Calculated properties

Calculations on La2CoZnC (P4/mmm) with DFT-r2SCAN yield an electric field gradient V_zz at La of -29.4 ×10²¹ V/m², a quadrupole asymmetry parameter for lanthanum of 0.14, a magnitude of the La quadrupole coupling constant of 147 MHz, a highest NQR transition frequency for La of 31.3 MHz, an electric field gradient V_zz at Co of -10.9 ×10²¹ V/m² and a quadrupole asymmetry parameter for cobalt of 0.06. With r2SCAN+U shifted to the HSE06 gap, we obtain for CsMnMo2O8 (C2/m) a n (λ = 589 nm, E nearly ⊥ bc) of 1.84, a refractive index at 589 nm at 8° to the c axis of 1.89 and a refractive index n_b at 589 nm of 1.90. With r2SCAN+U, we obtain for Mn2VO5 (C2/c) a Mn 3d PDOS per atom integrated over occupied states of 5.0, an occupied Mn 3d band center relative to the valence band maximum of -3.28 eV, a V 3d PDOS per atom integrated over occupied states of 2.9, an occupied V 3d band center relative to the valence band maximum of -4.64 eV, an O 2p PDOS per atom integrated over occupied states of 5.0 and an occupied O 2p band center relative to the valence band maximum of -3.79 eV. With DFT-r2SCAN, we obtain for BaCu2GaSe4 (I-42m) an average Bader volume of Ba of 25.6 Å³, an average Bader volume of Cu of 17.0 Å³, an average Bader volume of Ga of 13.9 Å³ and an average Bader volume of Se of 29.9 Å³. Calculations on Ni8Ga (I4/mmm) with DFT-r2SCAN yield an electronic density of states at the Fermi level N(E_F) of 0.91 per eV per atom. Experiment gives SrBi2O6 (P-31m) an optical gap of 2.0 eV (diffuse reflectance). With DD-r2SCANH with spin-orbit coupling, we obtain for SrBi2O6 (P-31m) a calculated E_g of 3.74 eV. Calculations on Y4NiIr2 (R-3m) with DFT-r2SCAN yield an interband part of Im ε(ω) at a photon energy of 0.5 eV of 33, an interband part of Im ε(ω) at a photon energy of 0.75 eV of 27, an interband part of Im ε(ω) at a photon energy of 1 eV of 24, an interband part of Im ε(ω) at a photon energy of 1.25 eV of 23, an interband part of Im ε(ω) at a photon energy of 1.5 eV of 23 and an interband part of Im ε(ω) at a photon energy of 2 eV of 15. Calculations on Y3SnSe2 (Immm) with r2SCAN+rVV10 yield an unscreened Drude plasma frequency ħω_p of 3.86 eV, a minimum Drude plasma frequency over polarization directions of 3.69 eV, a lowest plasmon excitation energy of 15.82 eV, a total solar absorptance of an opaque surface of 60 %, a visible transmittance T_vis at a film thickness of 10 nm of 42 % and a hyperbolic bandwidth of 0.00 eV.